rhombohedral SrSn₂As₂ (strontium tin arsenide) [R3̄m] by rev-vdW-DF2 => unit cell volume (hexagonal axes) 421.2 Å³, number of formula units Z 3, volume per atom 28.08 Å³
tetragonal Ca₂CuInS₄ (calcium copper indium sulfide) [I4̄2m] by DFT-r2SCAN => unit cell volume 412.3 Å³, number of atoms in the cell 16
monoclinic Sc₂BiSbTe₆ [Cm] by PET-OMAD-S+D3(BJ) (machine-learned potential) => volume of the conventional unit cell 578.1 Å³, number of atoms in the cell 20
cubic intermetallic Ta₂MoFe [Fm3̄m] by DFT-r2SCAN => cell volume (Z = 4) 245.9 Å³
monoclinic Sc₃YGa₂N₆ (scandium yttrium gallium nitride) [Cm] by DFT-PBEsol => conventional cell volume (24 atoms) 321.5 Å³
ScTaZn4 [P63mc] by DFT-r2SCAN => cell volume (12 atoms) 185.7 Å³
tetragonal NdCo₉Si₄ (neodymium cobalt silicide) [I4/mcm] by DFT-PBE => volume of the conventional unit cell 686.0 Å³, number of atoms in the cell 56, volume per atom 12.25 Å³
rhombohedral Cd₂Zn₃S₂Te₃ [R3m] by N12 => cell volume V (hexagonal axes) 804.8 Å³, number of atoms in the cell 30
rhombohedral YIn₄N₅ (yttrium indium nitride) [R3̄m] by DFT-PBE => volume of the conventional unit cell (hexagonal axes, 30 atoms) 407.5 Å³, volume per atom 13.58 Å³
cubic intermetallic PdHg [P2₁3] by PET-MAD-S 1.6 (machine-learned potential) => unit cell volume (Z = 4) 145.2 Å³
Nb2CoNi3 [Cmmm] by DFT-r2SCAN => volume of the unit cell (12 atoms) 152.5 Å³
orthorhombic intermetallic WPt [Pmma] by DFT-HSE06 => cell volume V (Z = 2) 60.41 Å³
orthorhombic KNaC₂N₂ [Pmc2₁] by DFT-r2SCAN => cell volume V 380.0 Å³, number of atoms in the cell 12
monoclinic Sr₂NbSnO₆ (strontium niobium tin oxide) [C2/m] by DFT-PBE => volume of the unit cell 284.7 Å³, number of atoms in the cell 20, volume per atom 14.23 Å³
GeC [P63/mmc] by DFT (LDA) => cell volume V 72.25 Å³, number of atoms in the cell 4
CrFe2Ni9 [P4/mmm] by DFT-r2SCAN => unit cell volume 131.3 Å³, number of atoms in the cell 12
tetragonal intermetallic Mn₂Pd₉Ga [P4/mmm] by DFT-r2SCAN => unit-cell volume 177.2 Å³, number of formula units Z 1
hexagonal SiGe [P6̄m2] by MS2 => cell volume V 85.50 Å³, number of formula units Z 2
rhombohedral PtTe (platinum telluride) [R3̄m] by DFT-PBEsol => unit-cell volume (hexagonal axes, 12 atoms) 269.8 Å³, volume per atom 22.48 Å³
PuAs [Fm-3m] by BEEF-vdW => cell volume V (8 atoms) 207.3 Å³
tetragonal Cd₄SeTe₃ [P4/mmm] by DFT-PBEsol => volume of the unit cell 207.7 Å³, number of formula units Z 1
orthorhombic Sc₅NiSi₄ (scandium nickel silicide) [Cmcm] by DFT-r2SCAN => unit cell volume (40 atoms) 719.6 Å³
cubic K₂TcI₆ (potassium technetium iodide) [Fm3̄m] by DFT-r2SCAN => unit-cell volume 1465 Å³, number of formula units Z 4
tetragonal LaTaO₄ (lanthanum tantalum oxide) [P4̄m2] by MACE-MPA-0 (machine-learned potential) => conventional cell volume (6 atoms) 75.77 Å³
monoclinic Ba₈Mn₈O₂₁ (barium manganese oxide) [Pm] by DFT-r2SCAN => cell volume (37 atoms) 519.5 Å³
monoclinic RbAgSb₂S₄ [C2] by DFT-HSE06 => unit cell volume (Z = 2) 510.8 Å³
PbSnO2 [P4mm] by rev-vdW-DF2 => unit cell volume 75.90 Å³, number of atoms in the cell 4
orthorhombic Si₃GeC₂ [Cmc2₁] by DFT-HSE06 => volume of the conventional unit cell (24 atoms) 314.4 Å³
trigonal Pb₂I₃Br [P3̄m1] by r2SCAN-L => unit cell volume 219.1 Å³, number of formula units Z 1, volume per atom 36.51 Å³
B2 HfPt by r2SCAN+rVV10 => cell volume 36.03 Å³, number of atoms in the cell 2
tetragonal intermetallic Ba₅Tl₂Pb [I4/mcm] by r2SCAN+rVV10 => cell volume (32 atoms) 1395 Å³, volume per atom 43.58 Å³
orthorhombic Ga₂Al₂PAs₃ [Amm2] by MACE-MPA-0 (machine-learned potential) => unit cell volume 365.0 Å³, number of formula units Z 2, volume per atom 22.81 Å³